1T-SnSe2 (space group P-3m1) | rVV10 | volume of the unit cell (3 atoms) 81.12 Å³